rhombohedral Rb2Th(BO3)2 (space group No. 166) was studied in r2SCAN, where its energy above hull (E_hull) equals 22 meV per atom, its E_coh per atom equals 6.25 eV/atom, its calculated density equals 5.02 g/cm3 and its formation energy E_f calculated with spin–orbit coupling (SOC) equals -2.897 eV/atom.
Within r2SCAN+U, orthorhombic NaAlCrF6 (space group No. 74) is found to have an energy above hull (E_hull) of 89 meV per atom and a calculated density of 3.15 g/cm3.
Within OFR2, trigonal TaCrC (space group No. 156) (biaxial ε∥ = +0.75%, (11-20) plane) is found to have an average DOS within approximately ±0.2 eV of the Fermi level of 0.458 states/eV per atom and a mean Fermi velocity ⟨vF⟩ of 3.760 10⁵ m/s.
Within r2SCAN, Mg8ZnN6 (space group Fmmm) is found to have a bulk modulus K of 86 GPa.
monoclinic MnNbTe4 (space group No. 10) was studied in r2SCAN+rVV10, where its Fermi-level density of states equals 0.37 per eV per atom.
Within r2SCAN, Mg2In3Sn3 (space group Pmmm) is found to have a bulk modulus K of 47 GPa.
Within r2SCAN+rVV10, Hg2IBr3 (space group Pmm2) is found to have a shortest Hg–Br bond length of 2.64 Å and a shortest Hg–I bond length of 2.79 Å.
Within r2SCAN shifted to the HSE06 gap, Hg2GeS4 (space group I-4) is found to have a theoretical absorption onset energy minus bandgap of 0.03 eV, an energy at which direct absorption first reaches 10 per micrometre of 3.03 eV, a linear absorption coefficient (direct transitions, 589 nm) of 2.3 per μm and an ideal solar cell efficiency η (thickness L = 0.5 μm, direct absorption) of 21.4 %.
Within r2SCAN, Y3Rh4Ge4 (space group Immm) is found to have a zz component of the Rh electric-field-gradient tensor in its principal axis system of -5.60 ×10²¹ V/m² and an electric field gradient asymmetry η at the rhodium nucleus of 0.62.
Within r2SCAN+rVV10 with HSE06 band edges, the Pnma MoO3 (100)/Fd-3m ZnAl2S4 (111) interface is found to have a VBM of MoO3 relative to ZnAl2S4 of -2.96 eV and a CBM of MoO3 relative to ZnAl2S4 of -3.17 eV.
Sc2GeTe4 (space group C2/m) was studied in HSEsol, where its theoretical minimum vertical gap between the valence and conduction bands equals 1.40 eV, its calculated density equals 5.57 g/cm3 and its energy relative to competing phases equals 41 meV per atom.
Within r2SCAN, Sr2InBiO6 (space group C2/m) is found to have a static dielectric constant ε0 of 23.9.